Y3Ag4InTe8 (C2/m) by PBEsol => average distance from the Te site to its first coordination shell 2.594 Å